1. Al₃CoY₃Si₂ in P-62m: DFT-r2SCAN unit cell volume (Z = 1) 169.1 Å³
2. AlGaBP₃ in P3m1: PET-MAD-S 1.6 (machine-learned potential) unit cell volume (6 atoms) 104.4 Å³
3. Sn₇InNi₄ in P-43m: DFT-PBEsol unit cell volume (12 atoms) 236.4 Å³
4. ZrTi3O8 in P2/m: SevenNet-0 (machine-learned potential) unit cell volume 136.1 Å³, number of formula units Z 1